DFT results

| Crystal | Space group | Case | Method | Remark | Result |
|---|---|---|---|---|---|
| Y2MoMnSi2C | Cm | - | r2SCAN | - | EFG tensor eigenvalue V$_{zz}$ for Mo 7.81 ×10²¹ V/m²; EFG asymmetry (Mo) 0.99; Mo quadrupolar coupling magnitude 4.16 MHz; highest zero-field quadrupole resonance frequency of the Mo nuclei 1.10 MHz; EFG tensor eigenvalue V$_{zz}$ for Mn -3.16 ×10²¹ V/m²; EFG asymmetry (Mn) 0.79 |
| SrBPO5 | P3121 | at 300 K | r2SCAN | - | median phonon mean free path for heat conduction 2.6 nm; median v$_g$ of heat-carrying phonons 2.9 km s⁻¹; median phonon lifetime (heat-carrying modes) 0.97 ps |
| PdTiZr | P4/nmm, No. 129 | - | r2SCAN | - | lattice constant a 3.190 Å; lattice constant c 10.62 Å |
| Ca$_4$GeP$_4$ | P4$_2$/nmc, No. 137 | lanthanum incorporated on the calcium sublattice (LaCa), growth conditions giving the lowest defect formation energy | r²SCAN with HSE06 band edges | further charges may be stable | midgap formation energy 0.18 eV |